Computed values

Q: What does PBEsol give for tetragonal Cs2TeF4Br2 [#139]?
A: The volume of the conventional unit cell (Z = 2) is 558.8 Å³.

Q: What does r2SCAN give for tetragonal Ba4SiGe3N8 [#81]?
A: The volume of the unit cell is 247.3 Å³ and the number of formula units Z is 1.

Task: estimate the PET-OMAD-S (machine-learned potential) result for cubic ordered Zr0.75Ti0.25N [#221].
Answer: volume of the unit cell 90.02 Å³ and number of atoms in the cell 8

Task: estimate the r2SCAN result for half-Heusler HfIrSb.
Answer: volume of the conventional unit cell 250.0 Å³ and number of atoms in the cell 12

Task: estimate the r2SCAN result for orthorhombic AgInTeS [#24].
Answer: unit cell volume 463.0 Å³ and number of atoms in the cell 16

Task: estimate the SOGGA result for CrRu5 [P1].
Answer: cell volume 77.47 Å³ and number of formula units Z 1

Task: estimate the PBEsol result for InGaAl2O6 [R3].
Answer: volume of the conventional unit cell (hexagonal axes, 30 atoms) 294.6 Å³ and volume per atom 9.819 Å³

Q: What does PBE give for orthorhombic LaTiNO2 [#74]?
A: The unit cell volume is 249.4 Å³ and the number of atoms in the cell is 20.

Q: What does r²SCAN-L give for B2 CoGa [Pm-3m]?
A: The volume of the conventional unit cell is 23.21 Å³ and the number of atoms in the cell is 2.

Q: What does r2SCAN give for Cr3C [Pnma]?
A: The volume of the conventional unit cell is 155.8 Å³ and the number of formula units Z is 4.

Q: What does PBEsol give for tetragonal ScBN2 [#123]?
A: The unit cell volume is 36.47 Å³ and the number of atoms in the cell is 4.

Q: What does PBEsol give for trigonal GaAl2As3 [#156]?
A: The cell volume (Z = 1) is 137.1 Å³ and the volume per atom is 22.85 Å³.

Q: What does HSE06 give for tetragonal ZrTiAg [#107]?
A: The cell volume (Z = 2) is 115.3 Å³.

Q: What does r2SCAN give for NaIrPbH6 [P4/nmm]?
A: The cell volume is 205.7 Å³ and the number of formula units Z is 2.

Q: What does PET-OMAD-S (machine-learned potential) give for wurtzite ZnS [P63mc]?
A: The unit-cell volume (Z = 2) is 76.91 Å³.

Q: What does LDA give for monoclinic ordered Sn1.5Si1.5N4 [#6]?
A: The unit cell volume is 182.3 Å³ and the number of atoms in the cell is 14.